[DFT (LDA)] Al2Ba2Ga2SSe7 (Cm) (remark: doubtful: it includes the strain energy of another functional's geometry): heat of formation = -1.2 eV per atom
[DFT-r2SCAN] In2IrMg4Pd (P-6m2): principal component of the electric field gradient at the palladium site = 1.84 ×10²¹ V/m², Pd quadrupolar asymmetry parameter η_Q = 0.00, abs(C_Q) for Pd = 29.4 MHz, position of the highest-frequency peak in the palladium NQR spectrum = 8.81 MHz
[r2SCAN+rVV10 shifted to the HSE06 gap] C14H12Cl2N2O2Os (C2/c): n(589 nm) at 22° from c = 1.69, refractive index n_b at 589 nm = 2.01, refractive index at 589 nm for light polarized at 33° to a = 2.12
[an independent-particle absorption spectrum (r2SCAN+rVV10, shifted to G0W0's gap)] Mg3S2Se (P-3m1) (remark: by direct transitions alone, 0.89 eV above the indirect gap): photon energy at which the absorption coefficient reaches 1 μm⁻¹ = 4.84 eV